{"compound": "RuIrO4", "space_group": "Cmmm, #65", "method": "DFT-r2SCAN", "unit cell volume (12 atoms) [Å³]": 126.4}
{"compound": "Sc2GaC", "space_group": "R3m, #160", "method": "r2SCAN+SOC", "conventional cell volume (hexagonal axes) [Å³]": 205.6, "number of formula units Z": 3}
{"compound": "Cr2SnGe", "space_group": "I4/mmm, #139", "method": "DFT-r2SCAN", "cell volume V [Å³]": 285.4, "number of atoms in the cell": 16}
{"compound": "HfTiN2", "space_group": "P63/mmc", "method": "DFT-r2SCAN", "volume of the conventional unit cell (8 atoms) [Å³]": 84.24}
{"compound": "CdS", "space_group": "P3221, #154", "method": "HSE06+D3(BJ)", "remark": "doubtful", "unit cell volume [Å³]": 116.8, "number of formula units Z": 3}
{"compound": "α-Sn", "space_group": "Fd-3m, #227", "method": "DFT-PBEsol", "cell volume (8 atoms) [Å³]": 279.9}
{"compound": "Ti3Os3SiP2", "space_group": "P-62m, #189", "method": "r2SCAN+rVV10", "volume of the unit cell [Å³]": 125.5, "number of atoms in the cell": 9}
{"compound": "ReO2", "space_group": "I4/mcm, #140", "method": "DFT-PBE", "unit cell volume [Å³]": 120.4, "number of atoms in the cell": 12}
{"compound": "BaPd2Ge", "space_group": "P63/mmc, #194", "method": "DFT-r2SCAN", "unit-cell volume [Å³]": 188.5, "number of atoms in the cell": 8}
{"compound": "Co2GeSi", "space_group": "P21, #4", "method": "DFT-PBEsol", "unit-cell volume [Å³]": 89.85, "number of formula units Z": 2}
{"compound": "RuAgZn2", "space_group": "Fm-3m, #225", "method": "DFT-r2SCAN", "volume of the conventional unit cell [Å³]": 225.9, "number of formula units Z": 4, "volume per atom [Å³]": 14.12}
{"compound": "YPd3Pt2", "space_group": "P6/mmm, #191", "method": "DFT-PBE", "unit cell volume [Å³]": 109.4, "number of atoms in the cell": 6}
{"compound": "Ge4Sn", "space_group": "C2/m, #12", "method": "GFN1-xTB (tight binding)", "unit cell volume [Å³]": 513.4, "number of atoms in the cell": 20}
{"compound": "InGa3N4", "space_group": "Amm2", "method": "DFT-PBEsol", "cell volume [Å³]": 197.9, "number of formula units Z": 2, "volume per atom [Å³]": 12.37}
{"compound": "Hf3Sb2S3", "space_group": "P-62m", "method": "PET-OMAD-S (machine-learned potential)", "volume of the conventional unit cell [Å³]": 177.6, "number of formula units Z": 1, "volume per atom [Å³]": 22.20}
{"compound": "GeMnSe4", "space_group": "C2/m, #12", "method": "optPBE-vdW", "unit cell volume [Å³]": 273.2, "number of atoms in the cell": 12}